Bi2PTe3IBr2 [P31m]; HSE06 with spin-orbit coupling; HSE06 linear spin-splitting constant α_CBM: 2.10 eV Å; overall weight of one spin axis in the CB-edge spin texture with the HSE06 hybrid functional: 50 %; HSE06 lowest direct band gap minus fundamental band gap, both including spin–orbit coupling: 0.02 eV; overall uniaxial spin fraction at the valence band maximum in HSE06: 50 %; HSE06 VBM valley splitting: 0.000 meV; Rashba character of the spin texture around the conduction band minimum in HSE06: 100 %